Simulation summary

Task: estimate the r2SCAN result for orthorhombic Sr6Fe(CN2)2N3 (P2_12_12).
Answer: hole mass (along c) 0.91 m_e

Task: estimate the r2SCAN result for Cs2Gd4Cu4S9 (C2/m).
Answer: theoretical band gap 1.00 eV

Task: estimate the r2SCAN result for cubic NbRhGe (F-43m).
Answer: electron Frohlich coupling 0.145, electron polaron binding 5.2 meV, electron polaron mass 0.24 m_e, hole Frohlich coupling 0.197, hole polaron binding 7.1 meV and hole polaron mass 0.45 m_e

Q: What does HSE06 give for monoclinic KSmGeSe4 (P2_1)?
A: The electronic permittivity is 5.24, the refractive index is 2.29, the birefringence is 0.333, the reflectance below the gap is 0.154 and the electronic polarisability is 27.9 Å³ per formula unit.